Simulation summary

Q: What does r²SCAN give for V<sub>5</sub>MnOs<sub>4</sub> (P4/mmm)?
A: The cell volume V is 131.7 Å³ and the number of atoms in the cell is 10.